Q: What does r2SCAN+SOC give for tetragonal NbPdAl (space group I4mm)?
A: The cell volume is 92.93 Å³ and the number of atoms in the cell is 6.